Computed values

At the DFT-r2SCAN level, VNiIr2 in P4/mmm shows a Ni–Ir nearest-neighbor distance of 2.61 Å and a V–Ir nearest-neighbor distance of 2.61 Å. At the DFT-HSE06 level, BaIr2O6 in P-31m shows an electron effective mass along the lightest direction of 1.2 m_e, an electron effective mass along the heaviest direction of 3.1 m_e, a m*_DOS (electrons) of 2.4 m_e, a 300 K effective density of conduction-band states NC of 9.2e+19 cm⁻³, a valence-band hole effective mass of 5.1 m_e and a hole effective mass along the lightest direction of 2.5 m_e. At the DFT-r2SCAN level, MgCu4In in F-43m shows a phonon energy at which the cumulative resistivity at 77 K reaches 50% of its total of 12 meV. At the r2SCAN+rVV10 level, grumiplucite (Bi2HgS4) (T = 300 K) shows a 50% thermal conductivity accumulation frequency of 26 cm^-1 and a 90% thermal conductivity accumulation frequency of 87 cm^-1. At the DFT-r2SCAN level, Cs2CaMn2Te4 in C2/m shows an a of 17.23 Å, a lattice parameter b of 4.565 Å, a cell parameter along the c axis of 9.014 Å, a volumetric mass density of 4.578 g cm⁻³, a ⟨dNN⟩ of 3.018 Å and a lattice angle β of the conventional cell of 108.7 degrees. At the DFT-r2SCAN level, CaPtGe in Pnma shows an elastic shear modulus of 39.6 GPa, a modulus of elasticity in tension of 105 GPa, a Poisson ratio (ν) of 0.33, a volumetric mass density of 8.69 g cm⁻³, an incompressibility K of 98.3 GPa and a Ranganathan–Ostoja-Starzewski anisotropy index of 0.38. At the TPSS level, a neutral native H interstitial in Ba2SeH2 in P-3m1 (vs. pure elements, 30 atoms/cell) (remark: doubtful: it includes the strain energy of another functional's geometry) shows a defect formation energy of 1.74 eV. At the DFT-r2SCAN level, YScIn in P63/mmc shows a magnon bandwidth of 523 meV. According to DFT-PBEsol, Be2Ge2P3Bi in C2 has a VRH shear modulus G of 52.48 GPa, an E_VRH of 128.1 GPa, a Voigt-Reuss-Hill Poisson ratio ν_VRH of 0.220, a speed of sound (longitudinal, polycrystalline) of 5.422 km/s, a transverse sound velocity vt of the polycrystalline aggregate of 3.247 km/s and a θD from elastic constants of 398.1 K. At the r2SCAN+rVV10 level, Ge0.2Te0.72Se0.08 glass (remark: a learned potential made the glass) shows a harmonic cV at 500 K of 0.219 J/g·K and a harmonic cV at 600 K of 0.220 J/g·K. According to DFT-r2SCAN, Cu2MgSbS4 in I-42m has a real part of the relative permittivity at 633 nm of 8.7 and an imaginary part of the dielectric function at 633 nm of 2.5. According to DFT-PBEsol, PtNiSi in P4/nmm has a wavenumber of the lowest-lying optical phonon at the Brillouin zone centre (negative if imaginary) of 97.91 cm^-1. At the DFT-r2SCAN level, LaSiP in Cmcm shows a reflectance trough wavelength of 600 nm and a R at the reflectance dip of 32 %. At the r2SCAN+rVV10 level, CeI2Br6 in C2/c shows an energy above hull (E_hull) of 60 meV per atom, a cohesion energy of 2.74 eV atom⁻¹, a volumetric mass density of 4.19 g cm⁻³ and a DFT+SOC formation energy of -0.951 eV atom⁻¹. According to DFT-PBEsol, BaRh2GeP (100) in I4mm (6.0 Å slab) has a density of electronic states g(E) within roughly 0.2 eV on either side of the Fermi level of 0.551 states/eV per atom. At the DFT-r2SCAN level, HfCoCuIn in F-43m shows a ratio of absorption cross-section to particle volume for a small sphere suspended in water at wavelengths of 400 to 700 nm of 15 μm²/μm³ and a ratio of absorption cross-section to particle volume for a small sphere suspended in water at wavelengths of 700 to 1350 nm of 5.4 μm²/μm³. According to DFT-r2SCAN, MgCu2P4 in Fddd has a dE_g/dP of 11.4 meV/GPa, a theoretical band gap volume deformation potential of -1.04 eV, a theoretical dE_g^dir/d ln V of -0.99 eV and an incompressibility K of 90.9 GPa. At the DFT-r2SCAN level, LaNb3O9 in P21/m shows a B/G of 1.70, a compressional wave velocity of 6.59 km/s, a transverse speed of sound of 3.79 km/s, an average sound speed v_avg of 4.21 km/s, a Debye temperature θD of 531 K and an amorphous limit of the lattice thermal conductivity of 1.4 W m-1 K-1. At the r2SCAN+U level, MnSb2O4 in P42/mbc (at 600 K) shows a phononic part of the thermal conductivity for heat flow along the crystallographic a axis of 1.3 W m-1 K-1, a lattice contribution to the b-axis thermal conductivity of 1.3 W m-1 K-1 and a phonon thermal conductivity parallel to c of 1.8 W m-1 K-1. According to PET-MAD-S 1.6 (machine-learned potential), Sc3CuZn3Si2 in P-62m has a wavenumber of the lowest-lying optical phonon at the Brillouin zone centre (negative if imaginary) of 126.5 cm^-1. According to DFT-HSE06, InCSO3F3 in P-1 has a theoretical minimum direct band gap of 5.04 eV and a theoretical E_gap with SO coupling of 4.85 eV. According to r2SCAN+rVV10, C18H54B2P2Si4 in P-1 has a B/G of 1.74, a compressional wave velocity of 3.83 km/s, a transverse speed of sound of 2.18 km/s, an average sound speed v_avg of 2.43 km/s, a Debye temperature θD of 351 K and an amorphous limit of the lattice thermal conductivity of 1.1 W m-1 K-1. At the DFT-r2SCAN level, alpha-CeIr2Si2 (101) (terminated by half a plane of Ce, with Ir beneath) shows a magnetization integrated within the sphere around each topmost Ce atom of 1.04 μ_B. At the DFT (LDA) level, Cd2ZnSeTe2 in I-4m2 (+3.6% shear, axes [001] and [100]) shows a wavenumber of the lowest-lying optical phonon at the Brillouin zone centre (negative if imaginary) of 40.52 cm^-1.